[derived from DFT (r2SCAN)] ScS2 (space group Pnma), start: r²SCAN: r²SCAN bandgap before the G₀W₀ correction = 1.69 eV
[derived from DFT (r2SCAN)] Li24Zr6O19(O2)5 (space group P1), start: r²SCAN: r²SCAN bandgap before the G₀W₀ correction = 2.80 eV